DFT results

Gd2NF3 (C2/m, monoclinic) by r2SCAN shifted to the HSE06 gap → lowest photon energy with direct absorption coefficient α_dir ≥ 1 μm⁻¹ 4.79 eV, theoretical excess of the optical onset over the energy gap 0.63 eV, lowest photon energy with direct absorption coefficient α_dir ≥ 10 μm⁻¹ 5.35 eV, direct contribution to the absorption coefficient at 589 nm 0.00 per μm, limiting efficiency of a 0.5-micrometre-thick solar cell based on the direct absorption spectrum 0.0 %
Cs8HfMo6O24 (C2/m, monoclinic) by r2SCAN shifted to the HSE06 gap → lowest photon energy with direct absorption coefficient α_dir ≥ 1 μm⁻¹ 5.60 eV, theoretical excess of the optical onset over the energy gap 0.02 eV, lowest photon energy with direct absorption coefficient α_dir ≥ 10 μm⁻¹ 5.89 eV, direct contribution to the absorption coefficient at 589 nm 0.00 per μm, limiting efficiency of a 0.5-micrometre-thick solar cell based on the direct absorption spectrum 0.0 %
LiCd2IO6 (R-3, rhombohedral) by r2SCAN shifted to the HSE06 gap → lowest photon energy with direct absorption coefficient α_dir ≥ 1 μm⁻¹ 4.31 eV, theoretical excess of the optical onset over the energy gap 0.95 eV, lowest photon energy with direct absorption coefficient α_dir ≥ 10 μm⁻¹ 4.72 eV, direct contribution to the absorption coefficient at 589 nm 0.00 per μm, limiting efficiency of a 0.5-micrometre-thick solar cell based on the direct absorption spectrum 0.1 %
Mn2Sb3O5I3 (P-1, triclinic) by r2SCAN+U+rVV10 shifted to the HSE06 gap → lowest photon energy with direct absorption coefficient α_dir ≥ 1 μm⁻¹ 3.07 eV, theoretical excess of the optical onset over the energy gap 0.30 eV, lowest photon energy with direct absorption coefficient α_dir ≥ 10 μm⁻¹ 3.34 eV, direct contribution to the absorption coefficient at 589 nm 0.00 per μm, limiting efficiency of a 0.5-micrometre-thick solar cell based on the direct absorption spectrum 4.9 %
C10H10F2N2O4 (P2_1, monoclinic) by r2SCAN+rVV10 shifted to the HSE06 gap → lowest photon energy with direct absorption coefficient α_dir ≥ 1 μm⁻¹ 4.96 eV, theoretical excess of the optical onset over the energy gap 0.04 eV, lowest photon energy with direct absorption coefficient α_dir ≥ 10 μm⁻¹ 4.96 eV, direct contribution to the absorption coefficient at 589 nm 0.00 per μm, limiting efficiency of a 0.5-micrometre-thick solar cell based on the direct absorption spectrum 0.0 %
Na2CeNpCl8 (P-1, triclinic) by r2SCAN+U shifted to the HSE06 gap → lowest photon energy with direct absorption coefficient α_dir ≥ 1 μm⁻¹ 3.49 eV, theoretical excess of the optical onset over the energy gap 0.02 eV, lowest photon energy with direct absorption coefficient α_dir ≥ 10 μm⁻¹ 5.69 eV, direct contribution to the absorption coefficient at 589 nm 0.00 per μm, limiting efficiency of a 0.5-micrometre-thick solar cell based on the direct absorption spectrum 0.8 %
CuF3 (R-3c, rhombohedral) by r2SCAN shifted to the HSE06 gap → lowest photon energy with direct absorption coefficient α_dir ≥ 1 μm⁻¹ 3.83 eV, theoretical excess of the optical onset over the energy gap 0.10 eV, lowest photon energy with direct absorption coefficient α_dir ≥ 10 μm⁻¹ 3.86 eV, direct contribution to the absorption coefficient at 589 nm 0.00 per μm, limiting efficiency of a 0.5-micrometre-thick solar cell based on the direct absorption spectrum 0.2 %
RbAg2FeV2O8 (P-3, trigonal) by r2SCAN+U shifted to the HSE06 gap → lowest photon energy with direct absorption coefficient α_dir ≥ 1 μm⁻¹ 3.34 eV, theoretical excess of the optical onset over the energy gap 0.14 eV, lowest photon energy with direct absorption coefficient α_dir ≥ 10 μm⁻¹ 3.46 eV, direct contribution to the absorption coefficient at 589 nm 0.00 per μm, limiting efficiency of a 0.5-micrometre-thick solar cell based on the direct absorption spectrum 2.0 %
BaSr2PbS4 (Imma, orthorhombic) by r2SCAN shifted to the HSE06 gap with spin–orbit coupling → lowest photon energy with direct absorption coefficient α_dir ≥ 1 μm⁻¹ 2.86 eV, theoretical excess of the optical onset over the energy gap 0.02 eV, lowest photon energy with direct absorption coefficient α_dir ≥ 10 μm⁻¹ 3.32 eV, direct contribution to the absorption coefficient at 589 nm 0.00 per μm, limiting efficiency of a 0.5-micrometre-thick solar cell based on the direct absorption spectrum 6.1 %
Zn2SiO4 (I-42m, tetragonal) by r2SCAN shifted to the HSE06 gap → lowest photon energy with direct absorption coefficient α_dir ≥ 1 μm⁻¹ 5.24 eV, theoretical excess of the optical onset over the energy gap 0.62 eV, lowest photon energy with direct absorption coefficient α_dir ≥ 10 μm⁻¹ 5.93 eV, direct contribution to the absorption coefficient at 589 nm 0.00 per μm, limiting efficiency of a 0.5-micrometre-thick solar cell based on the direct absorption spectrum 0.0 %
CaLaCrTaO6 (Pc, monoclinic) by r2SCAN+U shifted to the HSE06 gap → lowest photon energy with direct absorption coefficient α_dir ≥ 1 μm⁻¹ 3.05 eV, theoretical excess of the optical onset over the energy gap 0.13 eV, lowest photon energy with direct absorption coefficient α_dir ≥ 10 μm⁻¹ 3.32 eV, direct contribution to the absorption coefficient at 589 nm 0.00 per μm, limiting efficiency of a 0.5-micrometre-thick solar cell based on the direct absorption spectrum 4.1 %
C24H16Mo3N4O9 (C2) by r2SCAN+rVV10 shifted to the HSE06 gap → lowest photon energy with direct absorption coefficient α_dir ≥ 1 μm⁻¹ 3.37 eV, theoretical excess of the optical onset over the energy gap 0.04 eV, lowest photon energy with direct absorption coefficient α_dir ≥ 10 μm⁻¹ 3.89 eV, direct contribution to the absorption coefficient at 589 nm 0.00 per μm, limiting efficiency of a 0.5-micrometre-thick solar cell based on the direct absorption spectrum 1.8 %